When CsSn₂As₃O₁₂ (R3̄c) is calculated with r2SCAN, the formation energy per atom is -1.60 eV atom⁻¹.

When Fe₁₀O₉F₁₁ (P1) is calculated with r2SCAN+U, the onset of opposite-spin states below the top of the valence band is 0.89 eV and the absolute difference between majority- and minority-spin CBM energies is 0.05 eV.